formula	symmetry	system	functional	remark	calculated minimum direct energy gap [eV]
O2SnZn	P-1, No. 2	(001)-oriented surface, 13.3 Å slab	HISS	-	2.803
SiTe	Cmc2_1, No. 36	(010)-plane biaxial strain: -3%, cell clamped out of plane	rVV10	doubtful: the gap is so narrow that the bands may be crossed or inverted	0.204
Br4Cd2I4PbSn	P-1, No. 2	-	rVV10	-	2.232
ordered Mo0.25W0.75S1.75Te0.25	P3m1, No. 156	-	r²SCAN+D3(BJ)	-	0.934